r²SCAN gives ZrTi$_{3}$Cu$_{2}$ in P4mm a shear elastic modulus of 55.9 GPa, an E-modulus of 146 GPa, a Poisson's ratio σ of 0.31, a density of 6.19 g/cc, a bulk modulus of 128 GPa and a universal anisotropy index (5G_V/G$_{R}$ + K$_{V}$/K$_{R}$ − 6) of 0.55.
r²SCAN predicts that ZrCuGeP in P4/nmm has a bulk modulus B$_{0}$ of 138 GPa.
r²SCAN+rVV10 gives Hg$_{2}$In$_{2}$Cl$_{3}$ in P$\bar{1}$ a density of states at the Fermi level with spin-orbit coupling of 0.26 per eV per atom.
r²SCAN+rVV10 predicts that Ba2InPaS6 in P21/c has a mean Bader effective charge Q$_{B}$ of Ba of 1.53 e, a mean Bader effective charge Q$_{B}$ of In of 1.48 e, a mean Bader effective charge Q$_{B}$ of Pa of 2.31 e and a mean Bader effective charge Q$_{B}$ of S of -1.14 e.
r²SCAN predicts that ScAu$_{2}$Zn$_{2}$ in P2$_{1}$/m has an electronic DOS at the Fermi energy of 0.31 per eV per atom.
r²SCAN gives the CaMnRuSi$_{2}$ (100) surface in I$\bar{4}$m2 (slab thickness = 6.0 Å) (remark: doubtful) a degree of spin polarisation around E$_{F}$ of -12.23 %.
GLLB-SC gives anatase TiO$_{2}$ in I4$_{1}$/amd (+3.38% [001]/[100] shear strain) a CBM effective mass of 0.81 m_0. Experiment gives unstrained TiO2 (anatase, I41/amd) an electron mass of 1 m_e (smallest effective mass, slightly oxygen-deficient).
r²SCAN+rVV10 gives Ba$_{2}$Sc$_{2}$Bi$_{2}$S in I4/mmm a calculated band gap of 0.00 eV.
r²SCAN+rVV10 with HSE06 band edges gives the eulytite-type Bi$_{4}$Ge$_{3}$O$_{12}$(100)/PbFCl-type BaHBr(001) heterojunction a valence band offset of the film with respect to the substrate of -1.35 eV.
optB86b-vdW gives BiCdTe in R-3m a volume per atom of 34.4 A^3/atom.
r²SCAN predicts that Sr6Mg7 in R-3m has an orbital-resolved DOS at E$_{F}$ for Sr 4d (eV⁻¹ per Sr atom) of 1.08.
r²SCAN predicts that CaBiO(CO$_{3}$)F in Pcca has an axial strain ε$_{a}$ (%) at a volume strain of 1% of 0.30, a Δb/b (%) per 1% ΔV/V of 0.39 and a % change in c per 1% change in cell volume of 0.31.
r²SCAN, with independent particles gives Heusler ScPd2Al in Fm-3m a thin-film extinction coefficient (k) at λ = 365 nm of 1.59 and an optical constant n of the film at a wavelength of 365 nm of 2.67.
r²SCAN+SOC predicts that Mg$_{2}$Co$_{5}$NiB$_{2}$ in P4/mbm has a magnetic polarization J (spin only) of 0.46 T.
r²SCAN+rVV10 predicts that C16H13ClO2 in P21 has a n(Cl 3p) per atom summed over filled states of 5.1 and an occupied Cl 3p band center relative to the valence band maximum of -3.77 eV.
G0W0 with the Bethe-Salpeter equation (from r²SCAN) predicts that Li$_{2}$Ca$_{2}$IF$_{5}$ in P4/nmm (remark: estimated for the indirect exciton, with the direct one at 6.39 eV) has a calculated optical gap E$_{opt}$ from G_0W_0 plus the Bethe-Salpeter equation of 6.18 eV.
r²SCAN gives LaIr$_{4}$Ga$_{6}$ in P$\bar{6}$m2 an unscreened Drude plasma frequency ħω_p of 4.23 eV, a lowest unscreened intraband plasma energy over electric-field directions of 3.10 eV, a lowest volume plasmon energy E$_{p}$ of 15.83 eV, a LSPR quality factor −ε′/ε″ (λ = 633 nm) of 0.20, a solar absorptance of an opaque sample of 37 % and a VLT (10 nm film) of 24 %.
r²SCAN+rVV10 gives Sr$_{3}$CeTh$_{2}$As$_{6}$ in C2/m a formation energy relative to the convex hull of 1 meV/atom, a cohesive energy (E$_{coh}$) of 5.02 eV per atom, a density of 6.28 g/cc and a heat of formation with spin-orbit effects included of -1.583 eV per atom.
HSE06+D3 gives Ba$_{2}$I$_{3}$Br in P$\bar{4}$m2 a calculated band gap of 4.61 eV.
r²SCAN predicts that Ti$_{3}$Mn in Immm has a shear elastic modulus of 74.3 GPa, an E-modulus of 190 GPa, a Poisson's ratio σ of 0.28, a density of 5.44 g/cc, a bulk modulus of 144 GPa and a universal anisotropy index (5G_V/G$_{R}$ + K$_{V}$/K$_{R}$ − 6) of 0.27.
MS-PBEl gives TaNiGe in P4/nmm (remark: doubtful: it includes the strain energy of another functional's geometry) a formation energy of -0.42 eV per atom.
r²SCAN+rVV10 predicts that Y$_{5}$GaS$_{9}$ in P$\bar{1}$ has a single-crystal elastic constant C11 of 92.2 GPa, a single-crystal elastic constant C12 of 42.5 GPa, a single-crystal elastic constant C13 of 28.6 GPa, a single-crystal elastic constant C22 of 87.3 GPa, a single-crystal elastic constant C23 of 31.7 GPa and a single-crystal elastic constant C33 of 87.8 GPa.
r²SCAN predicts that orthorhombic Nd$_{2}$S$_{3}$ (remark: 4f levels left out) has a formation energy relative to the convex hull of 0.0 meV/atom and a density of 5.35 g/cc. Experiment gives it a density of 5.5 g/cm³ (orthorhombic).
MACE-MPA-0 (machine-learned potential) predicts that ZrSnO$_{4}$ in I4$_{1}$md has an energy relative to the composition-weighted average of SnO$_{2}$ and ZrO$_{2}$ in their P42/mnm forms of 53.69 meV/atom.
Boltzmann equation in the hybrid HSE06 predicts that ScVO$_{4}$ in Cmcm (temperature: 300, grain: 20) has a direction-averaged lattice thermal conductivity κ$_{lat}$ at room temperature from the HSE06 phonon BTE of 10.28 W m⁻¹ K⁻¹, a smallest eigenvalue of κ$_{lat}$ (HSE06, phonon BTE, T = 300 K) of 7.71 W m⁻¹ K⁻¹, a highest-to-lowest directional ratio of lattice thermal conductivity κ$_{l}$ at room temperature obtained by solving the BTE with HSE06 of 1.66, an average fractional linewidth Γ/ω at room temperature from the HSE06 phonon BTE of 1.50 %, a relative coherence contribution to the lattice thermal conductivity at room temperature (BTE, HSE06) of 3.23 % and a κ$_{l}$,avg (HSE06, T = 300 K, grain size 20 nm) of 4.52 W m⁻¹ K⁻¹.
r²SCAN predicts that Sc5MgRh4 in P4/mmm has an unscreened Drude plasma frequency ħω_p of 3.77 eV, a lowest unscreened intraband plasma energy over electric-field directions of 3.47 eV, a lowest volume plasmon energy E$_{p}$ of 11.23 eV, a LSPR quality factor −ε′/ε″ (λ = 633 nm) of 0.39, a solar absorptance of an opaque sample of 42 % and a VLT (10 nm film) of 42 %.
r²SCAN predicts that Sn2C in P-3m1 (remark: the magnetic order is undecided) has a net magnetization of 0.00 μB per atom.
DD-RSH-CAM predicts that wurtzite-derived BeSiN$_{2}$ (+1.6% biaxial strain in (001), no Poisson relaxation) has a calculated smallest valence-to-conduction band gap at the same k-point of 7.833 eV.
r²SCAN+rVV10 predicts that Na$_{2}$MgSnS$_{4}$ in P2/m has a shear elastic modulus of 36 GPa and an E-modulus of 89 GPa.
GGA-PBEsol gives PbGe$_{4}$SiN$_{8}$ in I$\bar{4}$ a CBM effective mass of 0.19 m_0.
r²SCAN predicts that NaYbF4 in P1 has an Yb spin moment magnitude (with SOC) of 0.90 μ_B and a net μ$_{spin}$ (SOC) of 0.92 μB per formula unit.
r²SCAN predicts that Zn$_{3}$ZrO$_{5}$ in P6$_{3}$/mmc has a net magnetization of 0.00 μB per atom.